[LDA] Li2AgGe in F-43m: lowest optical phonon at the zone centre (negative if imaginary) = 149.5 cm⁻¹
[PBE] cubic SrF2 in Fm-3m, at 12 GPa: lowest optical phonon at the zone centre (negative if imaginary) = 285.5 cm⁻¹
[PBEsol] HgGa2 in Fm-3m: lowest optical phonon at the zone centre (negative if imaginary) = 111.4 cm⁻¹
[LDA] TaSi2C3 in I-4m2: lowest optical phonon at the zone centre (negative if imaginary) = 147.6 cm⁻¹
[PBE] D022 TiAl3 in I4/mmm, at 9 GPa: lowest optical phonon at the zone centre (negative if imaginary) = 218.5 cm⁻¹
[LDA] CoAs in P63/mmc: lowest optical phonon at the zone centre (negative if imaginary) = 142.4 cm⁻¹
[EAM (force field)] PtAg3 in Pmmm: lowest optical phonon at the zone centre (negative if imaginary) = 74.45 cm⁻¹
[EAM (force field)] TaWCo6 in P-6m2: lowest optical phonon at the zone centre (negative if imaginary) = 41.42 cm⁻¹